Calculated properties

Sc$_4$NS$_2$ (Cmmm, no. 65) by r2SCAN meta-GGA -> formation energy from the elements -1.75 eV/atom
C$_8$H$_6$Mn$_2$O$_6$S$_3$ (P2$_1$/m, no. 11) by r2SCAN+rVV10 shifted to the HSE06 gap -> n$_∞$ 1.88, electronic contribution to the dielectric constant 3.52, index of refraction n for 589 nm light 1.93, zero-frequency electronic birefringence Δn(0) 0.042, refractive-index anisotropy at 589 nm 0.052, reciprocal dispersive power 22
YCu$_3$Al$_2$ (P6/mmm, no. 191) by DFT (PBEsol) -> formation energy from the elements -0.36 eV/atom
CaMgPtGa2 (Imm2) by r2SCAN meta-GGA -> electronic density of states at the Fermi level N(E$_F$) 0.51 per eV per atom